First-principles data

Calculations on the random-alloy phase of La2Sb0.75Bi0.25 (I4/mmm) with r2SCAN+rVV10 yield a mean abs. μ_spin in La spheres of 0.18 μ_B.
Calculations on the H-Zn pair (H_i–Zn_Ga) in zinc-blende GaAs (F-43m) with HSE06 yield a binding energy Eb for Zn_Ga⁻ + H_i⁺ ⇌ (Zn_Ga-H_i)⁰ (positive if bound) of 0.74 eV.
Calculations on Sc4SiS2 (Cmcm) with r²SCAN yield a shear modulus of 52 GPa and a modulus of elasticity of 132 GPa.
Calculations on RuAgZn2 intermetallic (P4/mmm) with LDA yield a DOS within ~0.2 eV of EF of 0.400 states/eV per atom and an average Fermi velocity of 4.591 10⁵ m/s.
With r²SCAN, we obtain for the (100) face of Sr2MgWO6 (strontium magnesium tungsten oxide) (Fm-3m) (top layer MgWO4, then Sr2O2, from the bulk band edges) a surface electron affinity of 2.91 eV.
With PBEsol, we obtain for LiAg4 intermetallic (Immm) a DOS within ~0.2 eV of EF of 0.259 states/eV per atom, a Hill-averaged shear modulus GH of 26.43 GPa, an isotropic Young's modulus in the Voigt–Reuss–Hill (VRH) scheme of 72.24 GPa, a Poisson's ratio (Hill) of 0.367, a longitudinal acoustic velocity (polycrystalline average) of 3.740 km/s and a vt (polycrystal) of 1.716 km/s.
With r2SCAN+U, we obtain for RbCrF6 (rubidium chromium fluoride) (R-3) a Rb 4p electron count per atom (filled states) of 6.0, an occupied Rb 4p band centre relative to the VBM of -7.21 eV, a Cr 3d electron count per atom (filled states) of 3.6, an occupied Cr 3d band centre relative to the VBM of -4.45 eV, a F 2p electron count per atom (filled states) of 5.5 and an occupied F 2p band centre relative to the VBM of -2.84 eV.
With r²SCAN, we obtain for WPd2Ni2 intermetallic (C2/m) a mass density of 12.91 g/cm^3, a ⟨dNN⟩ of 2.580 Å, a lattice constant a of 8.289 Å, a lattice parameter b of 3.657 Å, a c-axis lattice parameter of 5.983 Å and a conventional unit-cell parameter β of 133.2 degrees.
Calculations on C10H11BrO2 (P2_1) with r²SCAN yield a band gap Eg neglecting spin-orbit coupling (r2SCAN) of 3.25 eV.
Calculations on Mn3Fe intermetallic (Cmcm) with r²SCAN yield a closest Mn–Fe contact distance of 2.52 Å and a closest Mn–Mn contact distance of 2.54 Å.
With r2SCAN+rVV10, we obtain for Rb3KAg2Sb2 (Pm) a B/G ratio of 2.29, a longitudinal wave velocity of 2.66 km/s, a vt of 1.40 km/s, a mean sound velocity vm of 1.56 km/s, a θ_Debye of 141 K and a theoretical minimum κL of 0.28 W m-1 K-1.
Calculations on Mg2MnVO6 (magnesium manganese vanadium oxide) (P1) with r2SCAN+U and HSE06 (remark: signs depend on the cell's orientation) yield a piezoelectric modulus e11 of -0.28 C/m2, a piezoelectric modulus e12 of -0.23 C/m2, a piezoelectric modulus e13 of -0.31 C/m2, a piezoelectric modulus e14 of 0.70 C/m2, a piezoelectric modulus e15 of -1.50 C/m2 and a piezoelectric modulus e16 of -0.53 C/m2.
Calculations on AlB2 (aluminum boride) (R-3m) with r2SCAN, with independent particles yield a thin-film extinction coefficient (k) at λ = 193 nm of 1.86, a film refractive index at 193 nm of 2.47 and a layer thickness d (OD = 3, λ = 193 nm) of 55 nm.
Calculations on amorphous Ta61Nb17Bi11Ge11 oxide with r2SCAN+rVV10 (remark: a learned potential made the glass; this method failed its lab check; its conductivities tend to be low) yield an Allen–Feldman thermal conductivity κAF at T = 600 K of 0.756 W m-1 K-1.
Calculations on Ba2GaGeN (P2_1/m) with r2SCAN with spin–orbit coupling (remark: The undoped crystal's own electrons and holes change the coefficient by 10 μV/K or more up to 10¹⁹ per cm³ at 300 K, up to 10²⁰ at 600 K and up to 10²⁰ at 900 K, and the second set's often at heavier doping and lower temperature too. Those values hang on the gap, and on giving electrons and holes the same relaxation time. r2SCAN usually makes a gap too narrow. HSE06 gives these bands a gap of 0.37 eV) yield a σ3/τ (undoped, 300 K) of 0.099 ×10¹⁸ per Ω m s, a σ3/τ (undoped, 600 K) of 0.73 ×10¹⁸ per Ω m s and a σ3/τ (undoped, 900 K) of 1.7 ×10¹⁸ per Ω m s.
Calculations on K4PdO4 (potassium palladium oxide) (I4/m) with r²SCAN yield an average Bader volume of K of 19.5 Å^3, an average Bader volume of Pd of 19.9 Å^3 and an average Bader volume of O of 16.1 Å^3.
Calculations on the (110) face of TaPd intermetallic (P4/mmm) (11.8 Å thick film) with HSE06 yield a DOS within ~0.2 eV of EF of 0.682 states/eV per atom.
Calculations on CdPb3Se3Te (R3m) with LDA yield a softest optical mode frequency at q = 0 (negative if unstable) of 34.70 cm-1.
Calculations on C12H8Br2GeN2 (C2/c) with r2SCAN+rVV10 yield a Ge 4p electron count per atom (filled states) of 1.5, an occupied Ge 4p band centre relative to the VBM of -2.92 eV, a C 2p electron count per atom (filled states) of 2.6, an occupied C 2p band centre relative to the VBM of -5.52 eV, a Br 4p electron count per atom (filled states) of 5.5 and an occupied Br 4p band centre relative to the VBM of -1.26 eV.
With r2SCAN with HSE06 band edges, we obtain for Al on Mg's site in CsMgH3 (R-3m) (site 3b at 0 0 0.5, in equilibrium with the phases into which the crystal would decompose) (remark: further charges may be stable) a defect formation energy ΔHD,q (q = +1, EF = EV) of -2.31 eV.
With HSE06, corrected for spin-orbit coupling, we obtain for β-K2SO4-type Tl2SeO4 (remark: it relaxed far from the starting structure) a computed band gap of 4.55 eV.
Calculations on Ba2InMoO6 (barium indium molybdenum oxide) (I4/mmm) with r2SCAN+U yield a Mo 4d electron count per atom (filled states) of 3.5, an occupied Mo 4d band centre relative to the VBM of -4.89 eV, an O 2p electron count per atom (filled states) of 5.0 and an occupied O 2p band centre relative to the VBM of -3.45 eV.
With r²SCAN, we obtain for a neutral Mg monovacancy (V_Mg) in Mg2PtSi (magnesium platinum silicide) (P6_3/mmc) (in the magnesium-rich limit) a ΔEf without atomic relaxation of 0.70 eV and a net magnetic moment change Δμ of 0.0 μ_B.
With r²SCAN, we obtain for LiLa4CuO8 (lithium lanthanum copper oxide) (Cmmm) a ∂Eg/∂p of 3.6 meV/GPa, a computed band gap volume deformation potential of -0.54 eV, a computed derivative of the smallest direct gap with respect to ln V of -0.65 eV and a B of 150 GPa.
With r2SCAN+rVV10, we obtain for Ca4BiNSe (Cmcm) a second-order elastic constant C11 of 107 GPa, a second-order elastic constant C12 of 24.0 GPa, a second-order elastic constant C13 of 27.3 GPa, a second-order elastic constant C22 of 105 GPa, a second-order elastic constant C23 of 24.3 GPa and a second-order elastic constant C33 of 106 GPa.
Calculations on FrK3Se2 (francium potassium selenide) (Pmc2_1) with r2SCAN+rVV10 yield an EFG tensor eigenvalue Vzz for Fr of 14.2 ×10²¹ V/m² and a quadrupole asymmetry parameter for francium of 0.03.
With r²SCAN, we obtain for AgAsSe (P2_1) a reflectance at 450 nm of 42 %, a reflectance at 550 nm of 37 %, a reflectance at 633 nm of 37 % and a reflectance at 650 nm of 36 %.
Calculations on CrTaO4 (chromium tantalum oxide) (Cmmm) with r2SCAN+U yield a total magnetic moment per atom of 0.00 μB/atom.
With r²SCAN, we obtain for HfZrCo2 intermetallic (Cmcm) a closest Hf–Co contact distance of 2.74 Å and a closest Zr–Co contact distance of 2.74 Å.
With r²SCAN, we obtain for LaScS3 (lanthanum scandium sulfide) (Cmcm) (remark: without LO-TO splitting) a highest Γ-point phonon frequency of 357 cm-1.
With r²SCAN, we obtain for CuGa2 intermetallic (Fm-3m) an unscreened Drude ħω_p of 9.13 eV, an energy of the lowest plasmon mode of 14.49 eV, a −Re(ε)/Im(ε) at a wavelength of 633 nm of 0.01, a solar absorptance of an opaque sample of 21 %, a visible light transmittance of a 10 nm film of 12 % and a mean ε2 over 800–2500 nm (interband only, no Drude term) of 23.
With r2SCAN+rVV10 with HSE06 band edges, we obtain for a substitutional Si impurity at the Al site (Si_Al) in Ga7AlSb8 (gallium aluminum antimonide) (F-43m) (growth conditions giving the lowest defect formation energy) a midgap formation energy of 0.73 eV.